Within r2SCAN+D4, LaAg(IO3)4 [Cc, no. 9] is found to have a ΔH_f of -0.9 eV per atom.